[r²SCAN+U+rVV10] K4W2OCl10 (I4/mmm): cell volume (34 atoms) = 873.8 Å³
[LDA] MgSn4Se5 (R-3m): cell volume (hexagonal axes, Z = 3) = 742.9 Å³
[optPBE-vdW] SrAgO2 (P4/mmm): unit-cell volume (Z = 1) = 61.42 Å³, volume per atom = 15.35 Å³
[PBEsol+U] SrCrF6 (P312): unit-cell volume = 124.2 Å³, number of formula units Z = 1
[r²SCAN] B2 TbTl: unit cell volume = 54.02 Å³, number of atoms in the cell = 2
[r²SCAN+U] Cs2NiCoO4 (C2): volume of the unit cell (Z = 4) = 567.4 Å³
[MACE-MPA-0 (machine-learned potential)] RbLaIrO4 (I4mm): unit-cell volume = 205.4 Å³, number of atoms in the cell = 14, volume per atom = 14.67 Å³
[r²SCAN+rVV10] AlO(NO3) (Pca21): cell volume (24 atoms) = 251.8 Å³
[r²SCAN] Au10ZnAg (C2/m): cell volume V = 413.3 Å³, number of formula units Z = 2
[PBE] LaBS3 (Pna2_1): volume of the conventional unit cell (Z = 4) = 449.6 Å³, volume per atom = 22.48 Å³
[r²SCAN+rVV10] Y3Ni4Pb4 (Immm): unit-cell volume (Z = 2) = 448.4 Å³, volume per atom = 20.38 Å³
[r²SCAN+U] CoCO3 (Pnma): cell volume = 193.4 Å³, number of formula units Z = 4, volume per atom = 9.670 Å³
[r²SCAN] Ba2AgAu2 (C2/m): unit cell volume = 621.4 Å³, number of atoms in the cell = 20
[PBEsol] NbCo3S4 (P-43m) (remark: not the ground state; doubtful: the run may have ended in a false, metastable or unconverged electronic or spin state): cell volume = 143.4 Å³, number of formula units Z = 1
[r²SCAN] SrZn2As2 (P-3m1): cell volume = 112.2 Å³, number of formula units Z = 1, volume per atom = 22.44 Å³
[PBE+D3+U] CuSbCl2I2 (P3m1): unit-cell volume (Z = 1) = 172.9 Å³
[PBEsol] MnZn3Pt12 (Im-3m): cell volume V (Z = 2) = 464.4 Å³, volume per atom = 14.51 Å³
[r²SCAN+rVV10] Sn2SSeTe2 (P3m1): conventional cell volume = 165.7 Å³, number of atoms in the cell = 6
[Stillinger-Weber (force field)] wurtzite zinc(II) selenide: unit cell volume (Z = 2) = 91.09 Å³, volume per atom = 22.77 Å³
[PBEsol] Cd3Zn2SeTe4 (Cm): unit cell volume = 607.7 Å³, number of formula units Z = 2
[PBEsol] Sr4BrCl7 (Pm): unit cell volume = 359.9 Å³, number of formula units Z = 1
[MACE-MPA-0 (machine-learned potential)] Cs3K3As2 (R-3m): volume of the conventional unit cell (hexagonal axes) = 1276 Å³, number of formula units Z = 3
[r²SCAN] CaAg2Ga6 (Immm): volume of the unit cell = 358.2 Å³, number of atoms in the cell = 18
[r²SCAN+U] KFe3Nb4O12 (Im-3): unit cell volume = 460.0 Å³, number of formula units Z = 2
[r²SCAN+rVV10] Y2Sc2AlN5 (R-3m): cell volume (hexagonal axes) = 359.1 Å³, number of formula units Z = 3, volume per atom = 11.97 Å³
[MACE-MPA-0+D3(BJ) (machine-learned potential)] KLiO2 (P6_3/mmc): cell volume V = 105.8 Å³, number of formula units Z = 2
[r²SCAN] YAgSe2 (R3m): conventional cell volume (hexagonal axes, 12 atoms) = 320.3 Å³
[AM05] Tl3TaS4 (I-43m): volume of the conventional unit cell = 455.7 Å³, number of atoms in the cell = 16
[PBE] LaRu4P12 (Im-3): unit-cell volume = 536.3 Å³, number of formula units Z = 2
[r²SCAN+D4] MgCu2-type TmPt2: unit cell volume = 433.2 Å³, number of atoms in the cell = 24
[PBEsol] brannerite-type ZnV2O6 (C2/m): unit cell volume = 195.3 Å³, number of formula units Z = 2
[HSEsol] Ca3LaSb3 (P2_13): cell volume V (28 atoms) = 853.2 Å³